First-principles data

Calculations on CaCu<sub>6</sub>Sn<sub>2</sub> in P4/mmm with r²SCAN yield a permittivity at 633 nm (ε1) of -8.4 and a permittivity at 633 nm (ε2) of 15.
With r2SCAN+U, we obtain for InMg<sub>2</sub>MoO<sub>6</sub> in P1 an electron density of states mass of 0.96 m_e, an effective density of conduction states at 300 K of 2.3e+19 per cm³, a distance to the next conduction band of its spin of 0.63 eV, a distance to the conduction bottom of the other spin of 0.56 eV, a hole mass of 9.6 m_e and a hole density of states mass of 9.8 m_e.
With r2SCAN+U shifted to the HSE06 gap, we obtain for MoO<sub>11</sub>P<sub>3</sub>Pb<sub>2</sub> in P2<sub>1</sub>/c an onset of direct absorption at 1 per μm of 4.09 eV, a calculated onset above band gap of 0.12 eV, an onset of direct absorption at 10 per μm of 5.36 eV, a direct absorption at 589 nm of 0.00 per μm and an efficiency of an ideal solar cell 0.5 μm thick by direct absorption of 0.0 %.
Calculations on a missing O atom (V<sub>O</sub>) in NASICON-type O<sub>12</sub>P<sub>3</sub>RbSn<sub>2</sub> (18f site, fractional coordinates 0.03, 0.83, 0.1) with HSE (remark: further charges may be stable) yield a transition level above valence band (+2/0) of 3.02 eV, a transition level below conduction band (+2/0) of 2.68 eV, a transition level above valence band (0/-2) of 5.14 eV and a transition level below conduction band (0/-2) of 0.56 eV.
Calculations on Ho<sub>2</sub>InNi<sub>2</sub> in P4/mbm with r²SCAN yield an interband ε2 (0.5 eV) of 78, an interband ε2 (0.75 eV) of 60, an interband ε2 (1 eV) of 34, an interband ε2 (1.25 eV) of 31, an interband ε2 (1.5 eV) of 23 and an interband ε2 (2 eV) of 19.
With GGA-PBEsol, we obtain for B<sub>4</sub>HfNi<sub>4</sub>Zr in Cmmm ([001]–[010] shear strain: +2.4%) a lowest optical phonon at the zone centre (negative if imaginary) of 146.7 cm⁻¹.
Calculations on C<sub>17</sub>H<sub>15</sub>BrN<sub>2</sub>O<sub>3</sub> in P-1 with r2SCAN+rVV10 yield a nearest neighbours (H–N) of 1.03 Å, a nearest neighbours (C–H) of 1.08 Å, a nearest neighbours (C–O) of 1.22 Å, a nearest neighbours (C–N) of 1.35 Å, a nearest neighbours (C–C) of 1.38 Å and a nearest neighbours (O–N) of 1.39 Å.
Calculations on CaMn<sub>2</sub>O<sub>4</sub> in Pbcm with BLYP yield an energy of formation of -2.3 eV per atom.
With r2SCAN+rVV10, we obtain for HfSeTe in C2/m (absolute temperature 600 K) a median speed (heat carriers along the worst direction) of 1.1 km/s and a median lifetime (heat carriers along the worst direction) of 34 ps.
With r²SCAN, we obtain for Ga<sub>2</sub>In<sub>5</sub>Sn<sub>5</sub> in C2/m a states at the Fermi level per eV per atom of its element (In 5s) of 0.13, a states at the Fermi level per eV per atom of its element (In 5p) of 0.28, a states at the Fermi level per eV per atom of its element (Ga 4s) of 0.11, a states at the Fermi level per eV per atom of its element (Ga 4p) of 0.31, a states at the Fermi level per eV per atom of its element (Sn 5s) of 0.072 and a states at the Fermi level per eV per atom of its element (Sn 5p) of 0.44.
Calculations on Ca<sub>5</sub>Cu<sub>2</sub>N<sub>4</sub> in P4/ncc with HSE yield a calculated least direct gap of 1.21 eV and a calculated band gap with spin-orbit coupling of 1.19 eV.
Calculations on In<sub>5</sub>PdY in P4/mmm with r²SCAN yield an energy of formation of -0.5 eV per atom.
With r²SCAN, we obtain for AgLuSn in P-62m a states at Fermi level with spin-orbit coupling of 0.13 per eV per atom.
With r²SCAN, we obtain for CaFeGe in P4/nmm a volume of 20 Å³ per atom.
Calculations on Ga<sub>2</sub>PSb in I-42d with r²SCAN yield a largest shear thickness coupling k2 of 0.8 %, a largest clamped film e31f of 0.23 C/m² and a largest harvesting figure of 0.4 GPa.
With HSE06+SOC, we obtain for electrons in Ba<sub>3</sub>CrN<sub>3</sub> in P6<sub>3</sub>/m a Seebeck coefficient at 300 K (doping 1e+18 per cm³) of -13 μV/K, a Seebeck coefficient at 300 K (doping 1e+19 per cm³) of -13 μV/K, a Seebeck coefficient at 300 K (doping 1e+20 per cm³) of -10 μV/K and a Seebeck coefficient at 300 K (doping 1e+21 per cm³) of 7 μV/K.
With HSE, we obtain for AgS<sub>2</sub>Y in P3m1 an electronic permittivity of 5.76, a refractive index of 2.40, a birefringence of 0.015, a reflectance below the gap of 0.170 and an electronic polarisability of 13.7 Å³ per formula unit.
Calculations on Ni<sub>2</sub>PtSi<sub>4</sub> in R-3m with r²SCAN yield a states at the Fermi level per eV per atom of its element (Ni 3d) of 0.20, a states at the Fermi level per eV per atom of its element (Pt 5d) of 0.20 and a states at the Fermi level per eV per atom of its element (Si 3p) of 0.22.
Calculations on a native O interstitial (O<sub>i</sub>) in Cd<sub>2</sub>O<sub>3</sub>Zn in Imm2 with HSE yield a transition level above valence band (+1/0) of 0.59 eV and a transition level below conduction band (+1/0) of 0.67 eV.
With r²SCAN, we obtain for Ag<sub>4</sub>Y<sub>3</sub>Zn<sub>2</sub> in Amm2 a plasma frequency of 4.20 eV, a rms Fermi velocity of 4.65 ×10⁵ m/s, a resistivity times mean free path of 14.0 ×10⁻¹⁶ Ω m², a lowest plasma frequency of 3.47 eV, a highest plasma frequency of 5.14 eV and a resistivity times mean free path along best axis of 8.81 ×10⁻¹⁶ Ω m².
Calculations on SrGdCuTe2S in Cmcm with r2SCAN+rVV10 shifted to the HSE06 gap yield a refractive index at 589 nm (along a) of 2.95, a refractive index at 589 nm (along b) of 3.29 and a refractive index at 589 nm (along c) of 3.13.
Calculations on substitutional Zr on the In site (Zr<sub>In</sub>) in zinc-blende indium(III) phosphide in F-43m with r2SCAN+rVV10 with HSE06 band edges (remark: further charges may be stable) yield a unpaired electrons (charge +1) of 0.00 and a unpaired electrons (charge 0) of 1.
Calculations on CaF<sub>5</sub>Ni in C2/c with r2SCAN+U and HSE06 yield an electronic permittivity of 2.38, an ionic permittivity of 2.96, a refractive index of 1.54, a birefringence of 0.052, a reflectance below the gap of 0.046 and an electronic polarisability of 7.19 Å³ per formula unit.
Calculations on CoInLa<sub>2</sub>Zn in P4/mmm with r²SCAN yield an interband ε2 (0.5 eV) of 62, an interband ε2 (0.75 eV) of 55, an interband ε2 (1 eV) of 42, an interband ε2 (1.25 eV) of 38, an interband ε2 (1.5 eV) of 23 and an interband ε2 (2 eV) of 15.